crystal, space group, case, functional, result
SrRuCoO6, P312, "neutral Ru interstitial, 27-atom cell", GGA-PBEsol, M_tot per cell 3.001 μB; largest atomic spin magnetic moment 1.190 μB
Cs3Sr2PaO6, C2/m, -, r²SCAN, minimum Pa–O interatomic distance 2.21 angstrom; minimum Sr–O interatomic distance 2.57 angstrom; minimum Cs–O interatomic distance 3.03 angstrom